Computed values

Formula & Space group & Theory & Result & experiment \\
\hline
La2Al2GeS8 & Cmc21 & r²SCAN shifted to the HSE06 gap & refractive index at long wavelengths 2.39; electronic permittivity 5.71; refractive index at 589 nm 2.51; birefringence at long wavelengths 0.063; birefringence at 589 nm 0.075; Abbe number 16 & - \\
RbNa2PdO2 & Pnnm & r²SCAN shifted to the HSE06 gap & refractive index at long wavelengths 1.95; electronic permittivity 3.82; refractive index at 589 nm 2.00; birefringence at long wavelengths 0.142; birefringence at 589 nm 0.105; onset of direct absorption at 1 per μm 1.88 eV & - \\
Fr$_{2}$KGdBr$_{6}$ & Fm-3m, no. 225 & r²SCAN+rVV10 shifted to the HSE06 gap & refractive index at long wavelengths 1.68; electronic permittivity 2.83; refractive index at 589 nm 1.71; Abbe number 41; onset of direct absorption at 1 per μm 5.43 eV; calculated onset above band gap 0.07 eV & - \\
BaBe$_{2}$MnCl$_{8}$ & R-3, no. 148 & r²SCAN+U shifted to the HSE06 gap & refractive index at long wavelengths 1.78; electronic permittivity 3.18; refractive index at 589 nm 1.81; birefringence at long wavelengths 0.003; birefringence at 589 nm 0.003; Abbe number 46 & - \\
Mn$_{5}$Cr$_{4}$O$_{12}$ & P-1, no. 2 & r²SCAN+U shifted to the HSE06 gap & refractive index at long wavelengths 2.12; electronic permittivity 4.50; refractive index at 589 nm 2.21; birefringence at long wavelengths 0.068; birefringence at 589 nm 0.077; onset of direct absorption at 1 per μm 2.65 eV & - \\
Tl$_{5}$LaCl$_{8}$ & I-4, no. 82 & r²SCAN+rVV10 shifted to the HSE06 gap & refractive index at long wavelengths 2.08; electronic permittivity 4.33; refractive index at 589 nm 2.15; birefringence at long wavelengths 0.002; birefringence at 589 nm 0.002; Abbe number 22 & - \\
monoclinic Ba$_2$Cs$_3$Se$_6$U & C2/m & r²SCAN+rVV10 shifted to the HSE06 gap & refractive index at long wavelengths 2.18; electronic permittivity 4.74; refractive index at 589 nm 2.36; birefringence at long wavelengths 0.048; birefringence at 589 nm 0.075; onset of direct absorption at 1 per μm 2.49 eV & - \\
K5BaNbP4 & Cc & r²SCAN+rVV10 shifted to the HSE06 gap & refractive index at long wavelengths 2.44; electronic permittivity 5.95; refractive index at 589 nm 3.10; birefringence at long wavelengths 0.076; birefringence at 589 nm 0.205; onset of direct absorption at 1 per μm 1.98 eV & - \\
CsHo2Ag3Te5 & Cmcm & r²SCAN+rVV10 shifted to the HSE06 gap & refractive index at long wavelengths 2.88; electronic permittivity 8.28; refractive index at 589 nm 3.49; birefringence at long wavelengths 0.150; birefringence at 589 nm 0.217; onset of direct absorption at 1 per μm 2.11 eV & - \\
CuMn$_{3}$Br$_{8}$ & C2/m, no. 12 & r²SCAN+U+rVV10 shifted to the HSE06 gap & refractive index at long wavelengths 2.08; electronic permittivity 4.31; refractive index at 589 nm 2.14; birefringence at long wavelengths 0.130; birefringence at 589 nm 0.186; onset of direct absorption at 1 per μm 1.67 eV & - \\
Ho2Te3 & Fddd & r²SCAN+rVV10 shifted to the HSE06 gap & refractive index at long wavelengths 2.92; electronic permittivity 8.55; refractive index at 589 nm 3.72; birefringence at long wavelengths 0.010; birefringence at 589 nm 0.092; onset of direct absorption at 1 per μm 2.02 eV & - \\
Li$_{2}$SmErSe$_{4}$ & P2/m, no. 10 & r²SCAN shifted to the HSE06 gap & refractive index at long wavelengths 2.48; electronic permittivity 6.17; refractive index at 589 nm 2.67; birefringence at long wavelengths 0.114; birefringence at 589 nm 0.157; onset of direct absorption at 1 per μm 3.33 eV & - \\
cubic double perovskite lead scandium tantalate & - & r²SCAN shifted to the HSE06 gap + SOC & refractive index at long wavelengths 2.48; electronic permittivity 6.15; refractive index at 589 nm 2.61; Abbe number 15; onset of direct absorption at 1 per μm 3.24 eV; calculated onset above band gap 0.00 eV & Pb2ScTaO6 (perovskite): refractive index = 2.489 (single crystal, at 590 nm, prism critical angle) \\
HgMnBr$_{4}$ & R-3m, no. 166 & r²SCAN+U+rVV10 shifted to the HSE06 gap & refractive index at long wavelengths 2.09; electronic permittivity 4.35; refractive index at 589 nm 2.17; birefringence at long wavelengths 0.028; birefringence at 589 nm 0.028; Abbe number 18 & - \\
LiLuSiO4 & Pnma & r²SCAN shifted to the HSE06 gap & refractive index at long wavelengths 1.72; electronic permittivity 2.95; refractive index at 589 nm 1.73; birefringence at long wavelengths 0.020; birefringence at 589 nm 0.021; Abbe number 67 & - \\
AgBiCu2F8 & I422 & r²SCAN shifted to the HSE06 gap & refractive index at long wavelengths 1.68; electronic permittivity 2.83; refractive index at 589 nm 1.71; birefringence at long wavelengths 0.036; birefringence at 589 nm 0.044; Abbe number 29 & - \\